DFT results

## lanthanum ditelluride (LaTe2) [P4/nmm], mobile holes (h⁺)
r2SCAN + spin-orbit coupling results
remark: The undoped crystal's own electrons and holes change the coefficient by 10 μV/K or more up to 10²⁰ per cm³ at 300 K, up to 10²¹ at 600 K and up to 10²¹ at 900 K, and the second set's often at heavier doping and lower temperature too. Those values hang on the overlap, and on giving electrons and holes the same relaxation time. r2SCAN can close a real gap
Seebeck coefficient at 600 K and a carrier concentration of 1e+18 cm⁻³: 2 μV/K
Seebeck coefficient at 600 K and a carrier concentration of 1e+19 cm⁻³: 2 μV/K
Seebeck coefficient at 600 K and a carrier concentration of 1e+20 cm⁻³: 2 μV/K
Seebeck coefficient at 600 K and a carrier concentration of 1e+21 cm⁻³: 0 μV/K

## Zn2Ge3O8 [P4332], neutral missing Ge atom, Ge-rich
r²SCAN results
change in total magnetic moment: 0.0 μ_B

## ordered InP0.4As0.2Sb0.4 [I-4m2]
PBEsol results
lowest ω_opt(Γ) (< 0 if imaginary): 30.59 1/cm

## Ti-Re-Co compound TiReCo4 [F-43m]
MACE-MPA-0 (machine-learned potential) results
bulk modulus: 218 GPa

## Sc-In compound Sc2In [P63/mmc], neutral missing Sc atom, site 2c at 1/3 2/3 0.25, Sc-rich
r²SCAN results
defect formation energy: 1.57 eV

## Ba2SrAg3O6 (barium strontium silver oxide) [P4/mmm]
r²SCAN results
bulk modulus: 81 GPa

## NpOBr [P4/nmm]
r2SCAN+rVV10 results
computed Eg (direct): 1.42 eV
computed fundamental gap including spin–orbit effects: 1.20 eV

## K5UO5 (potassium uranium oxide) [C2/m]
HSE06 results
computed Eg (direct): 2.35 eV

## Mg-Ag-Al compound MgAgAl [Amm2]
r²SCAN results
ρλ along the worst axis: 20.5 ×10⁻¹⁶ Ω m²

## BaMgPtGe2 [I-4m2], (100) surface, 4.4 Å film
r²SCAN results
average distance from each atom to its closest neighbor: 2.737 angstrom
slab thickness between the outermost nuclei: 3.579 angstrom
shortest nearest-neighbor distance: 2.522 angstrom

## GaBN2 [P-4m2], +2% uniaxial strain along [110]
r²SCAN results
E_strained − E_unstrained: 3.334 meV atom⁻¹
uniaxial stress σ (positive in tension): 6.701 GPa

## YCo2AsN [Cmcm], (001) surface, ending in Co over N and, on the other side, ending in YAs over Co
r²SCAN results
mean E_surf: 1.76 J m-2
isotropic part of the mean tensile surface stress: 1.7 N/m

## BaCa3Rh [P63/mmc]
r²SCAN results
magnetization M: 0.14 Bohr magnetons per atom

## Cs2PuI6 (cesium plutonium iodide) [Fm-3m]
r2SCAN+U results
electron occupation of the 5p subshell per cesium atom: 6.0
occupied Cs 5p band centre relative to the VBM: -7.53 eV
electron occupation of the 6d subshell per plutonium atom: 2.5
electron occupation of the 5f subshell per plutonium atom: 5.0
occupied Pu 5f band centre relative to the VBM: -1.91 eV
electron occupation of the 5p subshell per iodine atom: 5.3

## ordered YGa2Sc0.5Al0.5N4 [Amm2], -2% uniaxial strain along [001]
PBEsol results
median optical transition energy E_med: 5.793 eV
E_strained − E_unstrained: 0.763 meV atom⁻¹
uniaxial stress σ (positive in tension): -0.822 GPa

## vacancy-ordered double perovskite cesium hexachlorotitanate, electrons in the conduction band
r2SCAN + spin-orbit coupling results
Seebeck coefficient at 900 K and a carrier concentration of 1e+18 cm⁻³: -831 μV/K
Seebeck coefficient at 900 K and a carrier concentration of 1e+19 cm⁻³: -633 μV/K
Seebeck coefficient at 900 K and a carrier concentration of 1e+20 cm⁻³: -434 μV/K
Seebeck coefficient at 900 K and a carrier concentration of 1e+21 cm⁻³: -235 μV/K